Computed values

## RbHg2InS4 in I222, #23
r²SCAN+rVV10 shifted to the HSE06 gap results
refractive index in the long-wavelength limit: 2.29
high-frequency dielectric constant: 5.25
refractive index at a wavelength of 589 nm: 2.42
double refraction at long wavelengths: 0.367
birefringence at 589 nm: 0.434
ν_d: 13

## Ni2AlO4 in Fd-3m, #227, (100) surface, Al-terminated, with Ni2O4 beneath
r²SCAN results
electron work function: 5.56 eV

## Ta4WMo3 in Pmmm, #47
r²SCAN results
calculated band gap E_g: 0.00 eV

## Li2CdGeO4 in Pmn21
r²SCAN with spin–orbit coupling results
r2SCAN band gap with spin-orbit coupling: 3.09 eV

## IrAl3 in P6_3/mmc, #194, at a temperature of 600 K
r²SCAN results
remark: metallic, and in good metals electrons carry most of the heat; by r2SCAN, their part is 28 W/(m K) at 300 K; the lattice part leaves out scattering by electrons, so may be too high
lattice thermal conductivity κ_L: 2.6 W/(m K)
κ_L (isotopically pure): 2.6 W/(m K)
lattice thermal conductivity including grain-boundary scattering (100 nm grains): 2.3 W/(m K)
lattice thermal diffusivity: 1.0 mm²/s
C_V/V: 2.62 MJ/(m³ K)
specific-heat-weighted anharmonic phonon linewidth in percent of frequency: 5.9

## SnSi3 in Pmmn, #59, -3% [010] uniaxial strain
r²SCAN results
maximum first-shell bond length around tin: 2.581 angstrom
avg. transverse strain ε_T: 0.642 %

## LaRhSn3 in P2/m, #10
r²SCAN results
5s-projected electron count per Sn site in the occupied bands: 1.4
band center ε_5s − E_F of occupied Sn states: -7.51 eV
5p-projected electron count per Sn site in the occupied bands: 2.6
band center ε_5p − E_F of occupied Sn states: -2.74 eV

## cation-ordered rock-salt trilithium niobate, Li_i center
HSE06 results
remark: further charges may be stable
transition level ε(+/0) measured from the VBM: 4.90 eV
transition level ε(+/0) measured down from the CBM: 0.74 eV

## MgCu2 Laves phase
r²SCAN results
magnetic moment: 0.00 μ_B/atom

## amorphous ZrO2 with a crystalline AlW overlayer, with 7 O/nm² at the interface
r²SCAN with HSE06 band edges results
remark: a learned potential made the glass; doubtful
hole barrier height: 3.882 eV

## half-Heusler TiPtGe in F-43m
r²SCAN results
F_vib(50 K): 35 meV per atom
F_vib(100 K): 32 meV per atom
F_vib(200 K): 16 meV per atom
F_vib(298 K): -11 meV per atom
F_vib(600 K): -134 meV per atom
F_vib(1000 K): -358 meV per atom

## amorphous ZrO2 with a crystalline Cr3Hf overlayer, with 7 O/nm² at the interface
r²SCAN with HSE06 band edges results
remark: a learned potential made the glass; doubtful
hole barrier height: 4.294 eV

## magnesium aluminium oxide in Cmcm, #63, electrons as charge carriers
r²SCAN with spin–orbit coupling results
thermoelectric power at 600 K and a carrier density of 1e+18 cm⁻³: -460 uV/K
thermoelectric power at 600 K and a carrier density of 1e+19 cm⁻³: -266 uV/K
thermoelectric power at 600 K and a carrier density of 1e+20 cm⁻³: -101 uV/K

## Hf2SnSe6 in P-3m1, #164, +1% isotropic strain within the (0001) plane
PET-MAD-S 1.6+D3(BJ) (machine-learned potential) results
frequency of the lowest Γ-point optical mode (negative values denote imaginary frequencies): 17.39 1/cm

## amorphous Ge26Sn5Se69
r²SCAN+rVV10 results
remark: a learned potential made the glass
harmonic vibrational heat capacity per unit mass at 100 K: 0.213 J/(g K)
harmonic vibrational heat capacity per unit mass at 150 K: 0.256 J/(g K)
harmonic vibrational heat capacity per unit mass at 200 K: 0.278 J/(g K)
harmonic vibrational heat capacity per unit mass at 250 K: 0.290 J/(g K)
harmonic vibrational heat capacity per unit mass at 300 K: 0.297 J/(g K)
harmonic vibrational heat capacity per unit mass at 400 K: 0.304 J/(g K)

## YScSi in I4/mmm, elements: metals
r²SCAN results
formation energy E_f of the most favorable swap defect between two different elements: 0.94 eV

## Ag4Cr5V3Se16 in P2/m
r²SCAN+rVV10 results
ΔE_f: -0.67 eV per atom

## C7H7CaNO6 in C2/c
r²SCAN+rVV10 results
1s-projected electron count per H site in the occupied bands: 0.5
occupied H 1s band center relative to the valence band maximum: -5.75 eV

## RbPbScCl6 in P-31c, #163
HSE06 results
calculated band gap E_g: 5.03 eV

## Y2MnNi3P4 in P-4m2, #115
r²SCAN results
ω_p: 2.38 eV
Fermi velocity v_F (rms): 3.15 ×10⁵ m/s
product of electrical resistivity ρ and carrier mean free path λ: 30.7 ×10⁻¹⁶ Ω m²
smallest principal plasma frequency: 1.60 eV
maximum Drude plasma frequency: 2.69 eV
ρ_0λ along the best axis: 25.9 ×10⁻¹⁶ Ω m²

## Sn3As2S6 in P-3, #147
HSE06 with spin–orbit coupling results
Seebeck coefficient S of the undoped material at 600 K: 214 uV/K
Seebeck coefficient S of the undoped material at 900 K: 142 uV/K

## FrY5Te8 in C2/m, #12
r²SCAN+rVV10 results
EFG tensor eigenvalue V_zz for Fr: 15.0 ×10²¹ V/m²
η_Q(Fr): 0.55

## RhAs in Pnma, (101) surface
PBEsol results
electron work function: 5.05 eV

## NdTl3 in Pm-3m
r²SCAN results
ΔE_f: -0.39 eV per atom
measured: formation enthalpy = -39.82 kcal/mol (AuCu3 type, 298 K, DTA)

## monoclinic Sr2Ru3O10 (100) on a cubic Au (111) substrate
r²SCAN+rVV10 results
interfacial work of separation: 0.647 J m-2
minimum atom–atom distance between film and substrate: 2.41 angstrom
Φ(film) − Φ(substrate): -1.02 eV

## Ba4Cu2S5O in C2/m, #12
SOGGA results
remark: doubtful
hole effective mass (harmonic mean over directions): 0.225 m_0

## Cs2NaCl3 in Cmcm, #63
r²SCAN+rVV10 shifted to the HSE06 gap results
direct optical absorption onset E_onset at 1 μm⁻¹: 6.41 eV
calculated absorption onset relative to the band gap: 0.18 eV
direct optical absorption onset E_onset at 10 μm⁻¹: 7.17 eV
α at 589 nm (direct transitions only): 0.00 per μm
ideal solar conversion efficiency of a 0.5 micron thick PV cell without phonon-assisted absorption: 0.0 %

## scheelite-type gadolinium orthovanadate
Boltzmann equation in r²SCAN results
remark: without scattering by spins
highest-to-lowest directional ratio of lattice thermal conductivity κ_l at 300 K obtained by solving the BTE with r2SCAN force constants: 1.19
lattice thermal conductivity along the least conductive direction at 300 K (BTE, r2SCAN): 5.65 W/(m K)
orientation-averaged phonon thermal conductivity at 300 K from r²SCAN Boltzmann transport calculations: 6.37 W/(m K)
average lattice thermal conductivity at 300 K for a grain size of 20 nm (r2SCAN): 2.93 W/(m K)
measured: GdVO4 (zircon, I41/amd): thermal conductivity = 9.9 W/(m K) (single crystal, along a, 300 K, undoped)

## Fe5O4F8 in Cmmm
r²SCAN with spin–orbit coupling results
spin magnetization: 0.24 T

## MgZr3Pt2PdAl2 in Cm, #8, V_Al^{×} center, 27-atom supercell
r²SCAN results
DOS near E_F (about ±0.4 eV): 0.581 states/eV per atom

## La6RhGe2S14 in P1, #1
r²SCAN results
occupied Ge 4s band center relative to the valence band maximum: -10.96 eV
4p-projected electron count per Ge site in the occupied bands: 2.1
3p-projected electron count per S site in the occupied bands: 4.6
occupied S 3p band center relative to the valence band maximum: -3.18 eV

## Zn3BeS4 in I-42m, #121, at a temperature of 600 K
r²SCAN results
third-order force as a percentage of the second-order force for classical thermal displacements: 26
percent 4-phonon contribution to τ⁻¹ of heat-carrying phonons: 18
percentage of lattice thermal conductivity from wave-like tunnelling: 2